compound & space group & case & functional & surface energy γ [J/m²] \\
\hline
defect chalcopyrite cadmium aluminum sulfide & No. 82 & (211) face & r2SCAN+rVV10 & 0.81 \\
Si$_2$Ta$_3$Ti & No. 65 & (010) face & DFT (PBEsol) & 3.05 \\
NaBa2B17C & Cm & (010) surface & DFT (r2SCAN) & 2.88 \\
wurtzite BP & P63mc & (10-10) surface & DFT (r2SCAN) & 1.59 \\
BeFeTe$_2$ & No. 115 & (112) face & r2SCAN+rVV10 & 0.55 \\
stannite Cu$_2$SiTe$_4$Zn & No. 121 & (101) face, terminated by a half layer of Zn over Te & r2SCAN+rVV10 & 0.59 \\
Mn$_3$NiSb$_3$ & No. 62 & (111) face & DFT (r2SCAN) & 0.69 \\
Hf$_2$Sc$_6$Zr & No. 38 & (011) face & DFT (PBEsol) & 1.47 \\
Ba3Ge2B6O16 & P-1 & (121) surface & DFT (r2SCAN) & 0.74 \\
AuCu3-type Tl$_3$Y & - & (211) face & DFT (r2SCAN) & 0.66 \\
Sc$_3$Te & No. 63 & (130) face & r2SCAN+rVV10 & 1.13 \\
chalcopyrite As$_2$BeSn & - & (211) face & DFT (r2SCAN) & 0.88 \\
AgAs$_3$Ge$_4$ & No. 215 & (100) face & DFT (r2SCAN) & 0.47 \\
CNTi$_3$ & No. 160 & (01$\bar{1}$5) face & DFT (PBEsol) & 1.98 \\
Ir$_3$Si$_2$ & No. 164 & (11$\bar{2}$0) face & DFT (r2SCAN) & 2.33 \\
BaMg$_2$O$_3$ & No. 71 & (105) face & DFT (r2SCAN) & 1.12 \\